| compound | space group | functional | remark | result |
|---|---|---|---|---|
| Hf1 O4 Si1 | F-43m | r2SCAN meta-GGA | - | net magnetic moment 0.00 μB per formula unit |
| Ce1 F1 S1 | P4/nmm | r2SCAN meta-GGA | - | total magnetic moment 1.00 μB per formula unit |
| Bi1 Ga1 Mn6 | P-6m2 | DFT (PBE) | another spin order may be lower | net magnetic moment 10.92 μB/formula unit |
| Mn1 O7 Si2 Sr1 | Cmcm | r2SCAN meta-GGA | another spin order may be lower | total spin moment 2.99 μB/formula unit |
| Ge1 Mn1 Te2 | Pmmm | DFT (PBEsol) | - | net moment 0.00 μB/formula unit |
| C5 Ni2 Y4 | Pmm2 | r2SCAN meta-GGA | - | net moment 0.00 μB/formula unit |
| ilmenite-type TlSbO3 | R-3 | vdW-DF-cx | - | total spin moment per formula unit 0.00 μB |
| Ge3 N4 | P21/c | r2SCAN meta-GGA | - | net magnetic moment 0.00 μB per formula unit |
| Ge3 Te4 Y8 Zn1 | R-3m | r2SCAN+rVV10 | - | net magnetic moment 0.00 μB per formula unit |
| As2 Li1 Ni4 | P42/mnm | r2SCAN meta-GGA | - | total magnetic moment 0.00 μB per formula unit |
| YGa4N5 | Pca21 | r2SCAN meta-GGA | - | net magnetic moment 0.00 μB/formula unit |
| D019 YAl3 | - | r2SCAN meta-GGA | - | total spin moment per formula unit 0.00 μB |
| rhombohedral YOCl | - | HSE06+D3 | - | magnetic moment 0.00 μB/formula unit |
| Hg1 Lu2 Te4 | P-3m1 | r2SCAN+rVV10 | - | total magnetic moment 0.00 μB/formula unit |
| MgMn | Pm-3m | AM05 | not the ground state | magnetic moment 3.40 μB per formula unit |
| C4 Re1 Ta4 | I4/m | r2SCAN meta-GGA | - | net moment 0.00 μB/formula unit |
| Au2 Ca1 La1 Pb2 | P-4m2 | r2SCAN meta-GGA | - | magnetic moment 0.00 μB/formula unit |
| GaAsO4 | Imma | HSE06 hybrid DFT | - | magnetic moment per formula unit 0.00 μB |
| CsCrSe2 | R-3m | HISS | other calculations of this phase find no net moment | total magnetic moment per formula unit 3.0 μB |
| Lu2Si2O7 | P43212 | r2SCAN meta-GGA | - | magnetic moment 0.00 μB per formula unit |
| Al3 C3 Nd1 | P63/mmc | r2SCANh | 4f moments left out | total magnetic moment 0.00 μB/formula unit |
| Li5Cu2Ge2 | P-3m1 | r2SCAN meta-GGA | - | magnetic moment per formula unit 0.00 μB |
| Pb1 Te4 Y2 | R-3m | r2SCAN+rVV10 | - | magnetic moment 0.00 μB/formula unit |
| F7 La1 Nb1 | C2/c | r2SCAN+rVV10 | - | magnetic moment 0.00 μB/formula unit |